Computed values

Within r²SCAN, NdVO4 (space group I41/amd) is found to have a strongest infrared line wavenumber of 787 cm-1, an infrared intensity I_IR of the strongest IR-active phonon of 2786 km/mol, a total infrared absorption intensity of 5737 km/mol and a frequency of the highest polar LO mode of 955 cm-1. Mo4ReS5Se5 (space group P1, no. 1) was studied in r²SCAN+D3(BJ), where its a-axis length equals 3.260 Å, its b equals 6.584 Å and its c lattice constant equals 14.05 Å. Within r²SCAN+rVV10, without spin-orbit coupling, over all directions, ordered Ge0.5Si0.5As (space group R3m, no. 160) is found to have an electron effective mass m* of 0.28 m_e. Al2TeS4 (space group C2/m, no. 12) was studied in HSE06+D3, where its calculated energy band gap equals 2.5 eV. Sr2AgIn3 (space group Cm) was studied in r²SCAN, where its mean E_vac for a set of vacancies equals 1.09 eV. Within r²SCAN, BaMnRhO6 (space group P312, no. 149) is found to have a Curie temp. of 303 K. TiSn2C3 (space group P63mc) was studied in PET-MAD-S 1.6+D3(BJ) (machine-learned potential), where its bulk modulus B_0 equals 148 GPa. Within optB88-vdW, AlPt (space group Pm-3m, no. 221) (lattice fixed to that of ScPt) is found to have a bulk modulus B_0 of 59 GPa. Within r²SCAN, the HfTa8MoGa2(010) surface (space group Cccm, no. 66) is found to have a surface energy per unit area of 2.5 J/m2. CrAu8Ga2 (space group C2/m, no. 12) was studied in r²SCAN, where its density of states at the Fermi level with spin-orbit coupling equals 0.28 per eV per atom. Er2ReB6 (space group Pbam, no. 55) was studied in r²SCAN, where its minimum B–B interatomic distance equals 1.73 Å, its NN Re–B separation equals 2.34 Å and its NN Er–B separation equals 2.58 Å. Cs3RbAu2P2 (space group Pm, no. 6) was studied in r²SCAN+rVV10, where its elastic modulus c11 equals 34.3 GPa, its elastic modulus c12 equals 12.6 GPa, its elastic modulus c13 equals 26.1 GPa, its elastic modulus c22 equals 28.9 GPa, its elastic modulus c23 equals 17.1 GPa and its elastic modulus c33 equals 35.4 GPa. Sr3Cu3Zn (space group Cmcm) was studied in r²SCAN, where its mean Bader basin volume V_Bader of Sr equals 22.4 Å^3, its mean Bader basin volume V_Bader of Cu equals 26.9 Å^3 and its mean Bader basin volume V_Bader of Zn equals 26.6 Å^3. KMnCr2O8 (space group P-1, no. 2) was studied in r²SCAN+U, where its electron mass 7° off the a-axis equals 5.7 m_e, its effective electron mass at 12° to the b* axis equals 18 m_e and its m_e* at 11° from c equals 46 m_e. Within HSE, Ti_Hf in HfO glass (atomic ratio Hf:O = 33.3:66.7) (arithmetic mean over sites) (remark: this method missed its lab check; a learned potential made the glass; only 1 of 6 sites gave a value) is found to have a vertical CTL (0 → +1) vs. VBM of -0.22 eV, a vertical transition level (0 → +1), depth below the conduction band minimum of 5.86 eV, a vertical CTL (-1 → -2) vs. VBM of 5.96 eV and a vertical transition level (-1 → -2), depth below the conduction band minimum of -0.33 eV. Within HSE, ScAsSe (space group Pnma) is found to have a V/N of 20 Å3/atom.